PBE run on tetragonal AgKTe (space group I4/mmm) finished: unit cell volume (Z = 8) = 1143 Å³, volume per atom = 47.62 Å³
PBEsol run on CsRb3K2As2 (space group P3m1) finished: cell volume = 322.9 Å³, number of atoms in the cell = 8
r²SCAN+rVV10 run on LaI2 (space group I4/mmm) finished: unit cell volume = 216.9 Å³, number of atoms in the cell = 6, volume per atom = 36.15 Å³
PBEsol run on tetragonal As2GeS2Te2 (space group I-4m2) finished: conventional cell volume (Z = 2) = 333.9 Å³
LDA run on orthorhombic Ag2Se3Sn (space group Imm2) finished: cell volume (Z = 2) = 313.3 Å³, volume per atom = 26.11 Å³
r2SCAN run on tetragonal Ag3CuS2 (space group I4_1/a) finished: cell volume = 922.1 Å³, number of formula units Z = 8
SevenNet-l3i5 (machine-learned potential) run on monoclinic MoNb4Ta2W5 (space group Cm) finished: unit cell volume = 410.1 Å³, number of formula units Z = 2
r²SCAN+rVV10 run on BaPbZr2S6 (space group P21/m) finished: cell volume = 482.2 Å³, number of formula units Z = 2
r²SCAN+rVV10 run on monoclinic BaBr5Y (space group C2/c) finished: unit cell volume = 974.7 Å³, number of atoms in the cell = 28
MACE-MPA-0 (machine-learned potential) run on cubic Ba2O6SnTi (space group Fm-3m) finished: unit cell volume = 550.7 Å³, number of atoms in the cell = 40
HSE06+D3(BJ) run on monoclinic MoS4Zr (space group Pm) finished: cell volume V = 110.9 Å³, number of atoms in the cell = 6, volume per atom = 18.48 Å³
GFN1-xTB (tight binding) run on orthorhombic MoS6Se2W3 (space group Imm2) finished: volume of the unit cell = 421.7 Å³, number of formula units Z = 2
r2SCAN run on triclinic As3Co4S4Sb (space group P1) finished: unit cell volume (12 atoms) = 179.0 Å³
SevenNet-0 (machine-learned potential) run on ZrSnGe4Si2O16 (space group Cm) finished: conventional cell volume = 482.0 Å³, number of formula units Z = 2
PBEsol run on monoclinic Si4TiV (space group P2_1/m) finished: unit cell volume = 159.8 Å³, number of atoms in the cell = 12
PBEsol run on Sc2In (space group I4/mmm) finished: conventional cell volume = 134.2 Å³, number of atoms in the cell = 6
SevenNet-l3i5 (machine-learned potential) run on Pb8Se5S (space group C2/m) finished: unit cell volume = 868.2 Å³, number of atoms in the cell = 28
r²SCAN+D3(BJ) run on monoclinic CHfNNb (space group P2_1/m) finished: unit cell volume = 91.40 Å³, number of formula units Z = 2, volume per atom = 11.42 Å³
PBEsol run on cubic Cl6Li2Pt (space group Fm-3m) finished: volume of the conventional unit cell (Z = 4) = 826.3 Å³, volume per atom = 22.95 Å³
LDA run on tetragonal AlNbRu2 (space group P4/mmm) finished: unit cell volume (Z = 1) = 56.18 Å³
MS2 run on InAlP2 (space group P-4m2) finished: volume of the conventional unit cell = 91.43 Å³, number of atoms in the cell = 4
PBEsol run on AuSbO4 (space group C2/c) finished: unit cell volume (Z = 4) = 395.6 Å³
r2SCAN run on K2O (space group Pnma) finished: cell volume = 238.0 Å³, number of atoms in the cell = 12, volume per atom = 19.83 Å³
PBEsol run on monoclinic Ag5PdSn2 (space group Pm) finished: unit cell volume (Z = 1) = 141.2 Å³
HSE06 run on B1 NY finished: cell volume (8 atoms) = 116.3 Å³, volume per atom = 14.54 Å³
PET-OMAD-S (machine-learned potential) run on tetragonal AlN2Ti (space group P4/mmm) finished: unit cell volume = 35.93 Å³, number of formula units Z = 1
r2SCAN run on trigonal Gd3La13O23 (space group P3m1) finished: conventional cell volume (Z = 1) = 640.8 Å³
r²SCAN+D3(BJ) run on triclinic LiNa3O5W (space group P-1) finished: cell volume V = 221.0 Å³, number of atoms in the cell = 20, volume per atom = 11.05 Å³
PET-OMAD-S (machine-learned potential) run on BeHgZnTe3 (space group Cm) finished: cell volume V (Z = 2) = 332.5 Å³
r2SCAN run on tetragonal CFeY (space group P4_2/mmc) finished: volume of the conventional unit cell (Z = 2) = 95.76 Å³
r²SCAN+rVV10 run on orthorhombic MoReS8W2 (space group Pmm2) finished: unit-cell volume (12 atoms) = 216.8 Å³
MS1 run on Ba2Ca3Bi2O2 (space group P-4m2) finished: volume of the unit cell = 260.9 Å³, number of formula units Z = 1